Simulation summary

| Compound | Space group | Method | Result |
|---|---|---|---|
| TiPtS2Se2 | P-3m1, no. 164 | SCAN+rVV10 | unit cell volume (6 atoms) 123.7 Å³ |
| CsGeN | P4/nmm, no. 129 | PET-MAD-S 1.6+D3(BJ) (machine-learned potential) | unit cell volume 193.8 Å³; number of atoms in the cell 6; volume per atom 32.29 Å³ |
| SrHfS3 (strontium hafnium sulfide) | R-3, no. 148 | revTPSS | unit cell volume (hexagonal axes, Z = 6) 757.6 Å³ |
| Na2CdGe2Se6 | Cc, no. 9 | HSE06+D3 | unit cell volume (Z = 4) 1143 Å³; volume per atom 25.97 Å³ |
| MnGa2Se4 (manganese gallium selenide) | I-42m, no. 121 | PBEsol0 | unit cell volume 339.3 Å³; number of formula units Z 2; volume per atom 24.24 Å³ |
| GaSe (gallium(II) selenide) | Fm-3m, no. 225 | PBE+D3(BJ) | unit cell volume (8 atoms) 162.2 Å³ |
| CsTaS3 | Pna2_1, no. 33 | DFT (r2SCAN) | unit cell volume (Z = 4) 609.2 Å³; volume per atom 30.46 Å³ |
| GeSb3 | R-3m, no. 166 | MS2 | unit cell volume (hexagonal axes) 640.8 Å³; number of formula units Z 6 |
| MoRuN2 | Pnnm | PET-MAD-S 1.6 (machine-learned potential) | unit cell volume (Z = 2) 78.84 Å³ |
| HfTiNbAu | P4mm, no. 99 | hybrid DFT (HSE06) | unit cell volume 73.22 Å³; number of formula units Z 1 |
| Li2ZrP2 | P-3m1, no. 164 | DFT (r2SCAN) | unit cell volume (Z = 1) 85.40 Å³ |
| HfZrO4 | Pmmn | MACE-MPA-0 (machine-learned potential) | unit cell volume (12 atoms) 138.3 Å³ |
| Heusler FeCo2Ge | Fm-3m, no. 225 | DFT (LDA) | unit cell volume 174.4 Å³; number of formula units Z 4; volume per atom 10.90 Å³ |
| RbK3Tl2I6 | C2, no. 5 | DFT-PBEsol | unit cell volume 1035 Å³; number of formula units Z 2 |
| HfTiAg4Al2 | P-6m2, no. 187 | DFT-PBEsol | unit cell volume 139.1 Å³; number of formula units Z 1 |
| MgRh2In | Fm-3m, no. 225 | MACE-MPA-0 (machine-learned potential) | unit cell volume 260.3 Å³; number of atoms in the cell 16 |
| Cu2Mn3Te4 | I-42m, no. 121 | r2SCAN+rVV10 | unit cell volume 459.2 Å³; number of formula units Z 2 |
| RhPt2NiAl4 | Cmmm, no. 65 | DFT (r2SCAN) | unit cell volume 215.1 Å³; number of formula units Z 2; volume per atom 13.44 Å³ |
| BrCl (bromine chloride) | P1, no. 1 | r2SCAN+rVV10 | unit cell volume (Z = 7) 427.3 Å³ |
| Bi12ZrO20 | I23 | r2SCANh | unit cell volume 1076 Å³; number of atoms in the cell 66 |
| Ni3Si (trinickel silicide) | Pm-3m, no. 221 | DFT-PBEsol | unit cell volume (4 atoms) 41.46 Å³ |
| Cs2TeI6 (cesium hexaiodotellurate) | Fm-3m, no. 225 | AM05 | unit cell volume 1712 Å³; number of atoms in the cell 36 |
| Sc4SnS2 | Cmcm, no. 63 | r2SCAN+rVV10 | unit cell volume 569.2 Å³; number of atoms in the cell 28 |
| CaNd2NS2 | P-3m1, no. 164 | DFT (r2SCAN) | unit cell volume 126.1 Å³; number of formula units Z 1; volume per atom 21.01 Å³ |
| PbSbO2Br | P2_1/m, no. 11 | DFT-PBEsol | unit cell volume (Z = 2) 220.4 Å³ |
| ordered Ba0.75Ca0.25Se | P4/mmm, no. 123 | hybrid DFT (HSE06) | unit cell volume (8 atoms) 273.6 Å³; volume per atom 34.20 Å³ |
| MgZn2S3 | Cmc21 | DFT (r2SCAN) | unit cell volume (Z = 4) 494.4 Å³ |
| Ga4Al3P3Sb4 | R3m, no. 160 | hybrid DFT (HSE06) | unit cell volume (hexagonal axes, 42 atoms) 1060 Å³; volume per atom 25.24 Å³ |
| SrCuPuO5 | C2/c | r2SCAN+U | unit cell volume (32 atoms) 479.4 Å³ |
| K2CaMn2Te4 | Cm | PET-OMat-S (machine-learned potential) | unit cell volume (Z = 2) 618.9 Å³ |
| NbCuSi | P4/nmm | DFT (r2SCAN) | unit cell volume (6 atoms) 83.58 Å³; volume per atom 13.93 Å³ |
| zinc-blende cobalt monoxide | F-43m, no. 216 | r2SCAN+U+rVV10 | unit cell volume 93.92 Å³; number of formula units Z 4 |